Q: What does vdW-DF-C09 give for Pb2Sn2TeSSe2 (Cm)?
A: The theoretical band gap is 0.48 eV.

Task: estimate the LAK result for Cs5AuO2Se (No. 123).
Answer: power reflection coefficient at 589 nm 14.40 %, refractive index n (λ = 589 nm) 2.221, absorption index k at 589 nm 0.054, refractive index n (λ = 193 nm) 1.437 and absorption index k at 193 nm 0.848

Task: estimate the r2SCAN meta-GGA result for Mg5Au4Ga (No. 123).
Answer: electronic density of states at the Fermi level N(EF) 0.29 per eV per atom

Q: What does r2SCAN meta-GGA give for Fe5B3 (No. 140)?
A: The net magnetic moment μ is 1.45 μB/atom.

Task: estimate the r²SCAN+rVV10 result for RbAuThTe3 (No. 63).
Answer: unsigned quadrupole coupling constant (QCC) of Th 663 MHz and highest pure quadrupole resonance frequency of thorium 194 MHz

Q: What does r2SCAN meta-GGA give for Pd3Pt (Pmm2)?
A: The shortest Pd–Pd distance is 2.74 angstrom and the shortest Pt–Pt distance is 2.75 angstrom.

Q: What does r²SCAN+rVV10 give for LaSe(100) deposited on LaOS(201), coincidence cell 3 (remark: this method failed a lab check: work of separation)?
A: The work of separation (WoS) is 1.61 J/m^2.

Task: estimate the optB86b-vdW result for Rb3RhH6 (No. 225) (-2.4% strain applied along the [110] axis).
Answer: theoretical band gap 2.97 eV

Q: What does r2SCAN meta-GGA give for CaMgSe2 (No. 160)?
A: The electron effective mass in the ab plane is 0.68 m₀ and the electron effective mass along c is 2.5 m₀.

Q: What does r2SCAN meta-GGA give for Bi2Se2S (No. 166)?
A: The net magnetic moment μ is 0.00 μB/atom.

Task: estimate the DFT (PBEsol) result for the (101) face of MoPt5Cu4 (No. 123) (film thickness 5.4 Å).
Answer: density of states within about 0.2 eV of the Fermi energy 0.919 states/eV per atom

Q: What does r2SCAN meta-GGA give for Y6Cu2Ga (Immm)?
A: The E_f is -0.26 eV per atom.

Task: estimate the r²SCAN+rVV10 shifted to the HSE06 gap result for C5H8N10 (No. 4).
Answer: refractive index n (λ → ∞) 1.72, electronic contribution to the dielectric constant 2.96, refractive index n (λ = 589 nm) 1.75, long-wavelength Δn 0.385, birefringence Δn at 589 nm 0.416 and Abbe number Vd 30

Task: estimate the r²SCAN+rVV10 result for K3OI(110) deposited on OsP2(010).
Answer: work of separation (WoS) 0.57 J/m^2, minimum interfacial distance 3.37 angstrom and interface dipole Δ -3.36 eV

Task: estimate the r²SCAN with HSE06 band edges result for Zn_{S} in 15R-zinc sulphide (3a site (0, 0, 0.32), most favorable growth conditions for the defect) (remark: further charges may be stable).
Answer: formation energy ΔEf with the Fermi level at the center of the bandgap 2.93 eV

Task: estimate the r²SCAN+SOC result for CdGaSbTe (No. 160) (remark: The undoped crystal's own electrons and holes change the coefficient by 10 μV/K or more up to 10¹⁸ per cm³ at 300 K, up to 10¹⁹ at 600 K and up to 10¹⁹ at 900 K, and the second set's often at heavier doping and lower temperature too. Those values, of which some even have their sign reversed, hang on the gap, and on giving electrons and holes the same relaxation time. r2SCAN usually makes a gap too narrow. HSE06 gives these bands a gap of 0.41 eV).
Answer: intrinsic Seebeck coefficient along the a axis at 300 K -152 μV/K, intrinsic Seebeck coefficient along the a axis at 600 K -121 μV/K, intrinsic Seebeck coefficient along the a axis at 900 K -120 μV/K, undoped c-axis Seebeck coefficient at 300 K -192 μV/K, undoped c-axis Seebeck coefficient at 600 K -89 μV/K and undoped c-axis Seebeck coefficient at 900 K -24 μV/K

Task: estimate the r2SCAN meta-GGA result for the (112) face of GdFe2SiC (No. 63).
Answer: energy of hydrogen adsorption with the regularized-restored SCAN (r²SCAN) functional -0.981 eV, DFT-r2SCAN CO adsorption energy -2.38 eV and E_ads(H) − E_ads(CO) (r²SCAN) 1.40 eV

Q: What does r2SCAN meta-GGA give for FePS (P21/c) (remark: without LO-TO splitting)?
A: The highest phonon wavenumber at q = 0 (without LO–TO splitting) is 482 cm⁻¹.

Task: estimate the HSE06+SOC result for mobile holes (h⁺) in Sc3IrO6 (No. 148) (remark: The holes are so heavy that they may hop rather than move in bands, which the calculation assumes).
Answer: maximum S²σ/τ at 300 K 4.0 ×10¹⁰ W/(m K² s), maximum S²σ/τ at 600 K 2.6 ×10¹⁰ W/(m K² s) and maximum S²σ/τ at 900 K 1.8 ×10¹⁰ W/(m K² s)

Task: estimate the r2SCAN meta-GGA result for the (0001) surface of Ti5C4N (R-3m) (ending in half a plane of N over Ti).
Answer: surface energy per unit area 3.25 J/m^2

Task: estimate the r2SCAN meta-GGA result for Fe7Ni5 (P4/mmm).
Answer: volumetric mass density 8.39 g/cm^3, formation energy with respect to competing phases 14 meV atom⁻¹, cohesive energy (E_coh) 4.74 eV per atom and density of states at the Fermi level 0.64 per eV per atom

Q: What does HSE06 hybrid DFT give for the (As_{Si} + P_{Si}) complex in 4H-silicon carbide?
A: The total magnetisation (charge state +2) is 0 μ_B and the total magnetisation (charge state 0) is 0 μ_B.

Task: estimate the r2SCAN meta-GGA result for Mn2FeNi (P4mm).
Answer: principal component of the electric field gradient at the iron site 0.41 ×10²¹ V/m², asymmetry parameter of the electric field gradient at Fe 0.00, principal component of the electric field gradient at the nickel site -3.19 ×10²¹ V/m², asymmetry parameter of the electric field gradient at Ni 0.00, unsigned quadrupole coupling constant (QCC) of Ni 12.5 MHz and highest pure quadrupole resonance frequency of nickel 6.25 MHz

Task: estimate the r2SCAN meta-GGA result for cubic SrTcO3.
Answer: E_f -2.42 eV per atom

Task: estimate the r2SCAN meta-GGA result for Mg2Ir2Ga (P4/mbm).
Answer: avg. Bader vol. (Mg) 5.9 Å3, avg. Bader vol. (Ir) 28.2 Å3 and avg. Bader vol. (Ga) 15.6 Å3

Task: estimate the r2SCAN meta-GGA result for Mg3Zn2In (No. 123).
Answer: plasma energy 8.63 eV, RMS Fermi velocity 13.2 ×10⁵ m/s, figure of merit ρ0λ 9.24 ×10⁻¹⁶ Ω m², lowest plasma frequency ωp 8.58 eV, highest plasma frequency ωp in any direction 8.72 eV and best-axis ρλ 8.89 ×10⁻¹⁶ Ω m²

Q: What does r2SCAN meta-GGA give for CrB-type ZrAl (No. 63)?
A: The cell volume per atom is 19.6 Å^3/atom.

Task: estimate the r2SCAN meta-GGA result for Ca2TeO5 (C2/c) (at 300 K).
Answer: 3rd-order/2nd-order force ratio in percent for thermal displacements with classical statistics 14, Γ_4ph as a percentage of Γ_total for heat-carrying phonons 6 and percentage of lattice thermal conductivity from wave-like tunnelling 10

Task: estimate the r2SCAN meta-GGA result for CuGa5Se8 (P-42m).
Answer: band gap pressure coefficient 76.6 meV/GPa, theoretical band gap volume deformation potential -3.48 eV, theoretical derivative of the smallest direct gap with respect to ln V -3.33 eV and hydrostatic bulk modulus 45.4 GPa

Task: estimate the r²SCAN+rVV10 result for Tl3PuSb2S6 (P-1).
Answer: hull distance 23 meV atom⁻¹, cohesive energy (E_coh) 3.66 eV per atom, volumetric mass density 6.73 g/cm^3 and formation energy E_f calculated with spin–orbit coupling (SOC) -0.712 eV per atom

Task: estimate the r²SCAN+rVV10 result for indium monosulfide (No. 194) (at 300 kelvin).
Answer: 3rd-order/2nd-order force ratio in percent for thermal displacements with classical statistics 19, Γ_4ph as a percentage of Γ_total for heat-carrying phonons 15 and percentage of lattice thermal conductivity from wave-like tunnelling 0.00

Task: estimate the r²SCAN+rVV10 result for In2O3(100) deposited on Ca2Ta2O7(100).
Answer: minimum interfacial distance 1.87 angstrom